cubic WLuBa2O6 (space group Fm-3m, cubic) by r²SCAN => largest atomic magnetic moment 0.41 μB, saturation magnetisation μ_0M_s 0.08 T, energy advantage of parallel spin alignment over the best alternative arrangement 3 meV per magnetic atom
tetragonal FeKPO4 (space group I-4, tetragonal) by r2SCAN+rVV10 => largest atomic magnetic moment 3.29 μB, saturation magnetisation μ_0M_s 0.00 T, energy advantage of parallel spin alignment over the best alternative arrangement -4 meV per magnetic atom
tetragonal Tl2OsCl6 (thallium hexachloroosmate) (space group I4/mmm, tetragonal) by r2SCAN+rVV10 => largest atomic magnetic moment 1.14 μB, saturation magnetisation μ_0M_s 0.00 T
FeWCl6 (space group C2/c) by r2SCAN+U+rVV10 => largest atomic magnetic moment 3.58 μB, saturation magnetisation μ_0M_s 0.00 T, energy advantage of parallel spin alignment over the best alternative arrangement -8 meV per magnetic atom
rhombohedral NiCuKF6 (space group R-3m, rhombohedral) by r2SCAN+U => largest atomic magnetic moment 1.59 μB, saturation magnetisation μ_0M_s 0.00 T
rhombohedral Fe5Ca3O12 (space group R3, rhombohedral) by r2SCAN+U => largest atomic magnetic moment 3.93 μB, saturation magnetisation μ_0M_s 0.65 T, magnitude of the spin polarisation of the Fermi-level density of states 100 %, energy advantage of parallel spin alignment over the best alternative arrangement -40 meV per magnetic atom
orthorhombic CoFeMnGe2 (space group Pmma, orthorhombic) by r²SCAN => largest atomic magnetic moment 3.50 μB, saturation magnetisation μ_0M_s 1.17 T, magnitude of the spin polarisation of the Fermi-level density of states 33 %, energy advantage of parallel spin alignment over the best alternative arrangement 7 meV per magnetic atom
monoclinic MnKS2 (space group C2/c, monoclinic) by r²SCAN => largest atomic magnetic moment 3.31 μB, saturation magnetisation μ_0M_s 0.00 T, energy advantage of parallel spin alignment over the best alternative arrangement -167 meV per magnetic atom
hexagonal BeMnGe (space group P6_3/mmc, hexagonal) by r2SCAN+rVV10 => largest atomic magnetic moment 3.60 μB, saturation magnetisation μ_0M_s 0.00 T, magnitude of the spin polarisation of the Fermi-level density of states 0.0 %, energy advantage of parallel spin alignment over the best alternative arrangement -151 meV per magnetic atom
orthorhombic MnTl2O3 (space group Imma, orthorhombic) by r2SCAN+U => largest atomic magnetic moment 2.59 μB, saturation magnetisation μ_0M_s 0.00 T, energy advantage of parallel spin alignment over the best alternative arrangement -70 meV per magnetic atom
TiZn2 (space group Fd-3m) by r²SCAN => largest atomic magnetic moment 1.05 μB, saturation magnetisation μ_0M_s 0.35 T, magnitude of the spin polarisation of the Fermi-level density of states 17 %, energy advantage of parallel spin alignment over the best alternative arrangement 51 meV per magnetic atom
tetragonal Ni2CaB2 (space group I4/mmm, tetragonal) by r²SCAN (remark: the magnetic order is undecided) => largest atomic magnetic moment 0.18 μB, saturation magnetisation μ_0M_s 0.08 T, magnitude of the spin polarisation of the Fermi-level density of states 16 %, energy advantage of parallel spin alignment over the best alternative arrangement -0.1 meV per magnetic atom
Pu7Mg5B6 (space group P31m) by PBE => largest atomic magnetic moment 5.38 μB, saturation magnetisation μ_0M_s 0.00 T, magnitude of the spin polarisation of the Fermi-level density of states 0.0 %, energy advantage of parallel spin alignment over the best alternative arrangement -151.6 meV per magnetic atom
tetragonal WVO5 (space group P4/n, tetragonal) by r2SCAN+U => largest atomic magnetic moment 0.68 μB, saturation magnetisation μ_0M_s 0.00 T, energy advantage of parallel spin alignment over the best alternative arrangement -9 meV per magnetic atom
orthorhombic FeO2 (iron dioxide) (space group Pbca, orthorhombic) by r2SCAN+U (remark: the magnetic order is undecided) => largest atomic magnetic moment 3.38 μB, saturation magnetisation μ_0M_s 0.00 T, magnitude of the spin polarisation of the Fermi-level density of states 0.0 %
orthorhombic EuLiCl3 (space group Cmcm, orthorhombic) by r²SCAN (remark: the magnetic order is undecided) => largest atomic magnetic moment 6.88 μB, saturation magnetisation μ_0M_s 0.74 T, energy advantage of parallel spin alignment over the best alternative arrangement 0.0 meV per magnetic atom
monoclinic CuMnO5P (space group C2/c, monoclinic) by r2SCANh => largest atomic magnetic moment 3.34 μB, saturation magnetisation μ_0M_s 0.41 T, energy advantage of parallel spin alignment over the best alternative arrangement -17 meV per magnetic atom
orthorhombic PtTm3 (space group Pnma, orthorhombic) by r²SCAN (remark: 4f moments left out; the magnetic order is undecided) => largest atomic magnetic moment 0.04 μB, saturation magnetisation μ_0M_s 0.05 T, magnitude of the spin polarisation of the Fermi-level density of states 17 %, energy advantage of parallel spin alignment over the best alternative arrangement 3.1 meV per magnetic atom
triclinic Fe3O2F5 (space group P-1, triclinic) by r2SCAN+U => largest atomic magnetic moment 3.97 μB, saturation magnetisation μ_0M_s 0.00 T, energy advantage of parallel spin alignment over the best alternative arrangement -186 meV per magnetic atom
EuPd2P2 (space group I4/mmm) by r²SCAN => largest atomic magnetic moment 6.72 μB, saturation magnetisation μ_0M_s 0.00 T, magnitude of the spin polarisation of the Fermi-level density of states 0.0 %
K3MoAsF5 (space group P-1) by r2SCAN+U => largest atomic magnetic moment 1.65 μB, saturation magnetisation μ_0M_s 0.00 T, energy advantage of parallel spin alignment over the best alternative arrangement -55 meV per magnetic atom
LiAg2FeF6 (space group Fm-3m) by r2SCAN+U => largest atomic magnetic moment 4.08 μB, saturation magnetisation μ_0M_s 0.00 T, energy advantage of parallel spin alignment over the best alternative arrangement -1 meV per magnetic atom
Ca(O2)2 (space group C2/m) by r2SCAN+rVV10 (remark: the magnetic order is undecided) => largest atomic magnetic moment 0.34 μB, saturation magnetisation μ_0M_s 0.37 T, magnitude of the spin polarisation of the Fermi-level density of states 100 %, energy advantage of parallel spin alignment over the best alternative arrangement 0.0 meV per magnetic atom
trigonal MoVCsCl6 (space group P3m1, trigonal) by r2SCAN+U+rVV10 => largest atomic magnetic moment 2.51 μB, saturation magnetisation μ_0M_s 0.25 T